{"formula": "Sr3Ac2N4", "sg": "C2/m, #12", "xc": "r²SCAN", "interband ε2 (0.5 eV)": 6.9, "interband ε2 (0.75 eV)": 6.1, "interband ε2 (1 eV)": 6.4, "interband ε2 (1.25 eV)": 5.2, "interband ε2 (1.5 eV)": 4.2, "interband ε2 (2 eV)": 4.6}
{"formula": "Ca4RuZn", "sg": "C2/c", "xc": "r²SCAN", "interband ε2 (3 eV)": 4.7, "interband ε2 (5 eV)": 2.9}
{"formula": "Ca4Pd2Zn3", "sg": "C2/m, #12", "xc": "r²SCAN", "interband ε2 (3 eV)": 3.7, "interband ε2 (5 eV)": 3.9}
{"formula": "CaPd2Bi2", "sg": "P21/m, #11", "xc": "r²SCAN", "interband ε2 (3 eV)": 11, "interband ε2 (5 eV)": 6.4}
{"formula": "ScMg2Zn3", "sg": "P4/mmm, #123", "xc": "r²SCAN", "interband ε2 (0.5 eV)": 70, "interband ε2 (0.75 eV)": 53, "interband ε2 (1 eV)": 63, "interband ε2 (1.25 eV)": 44, "interband ε2 (1.5 eV)": 27, "interband ε2 (2 eV)": 18}
{"formula": "Sr3Pd2Ge3", "sg": "Cmcm", "xc": "r²SCAN", "interband ε2 (3 eV)": 7.2, "interband ε2 (5 eV)": 5.4}
{"formula": "BaNi2Al", "sg": "Pmmn", "xc": "r²SCAN", "interband ε2 (3 eV)": 9.0, "interband ε2 (5 eV)": 4.4}
{"formula": "Sc2ZrZn8", "sg": "Immm, #71", "xc": "r²SCAN", "interband ε2 (0.5 eV)": 71, "interband ε2 (0.75 eV)": 50, "interband ε2 (1 eV)": 38, "interband ε2 (1.25 eV)": 25, "interband ε2 (1.5 eV)": 20, "interband ε2 (2 eV)": 22}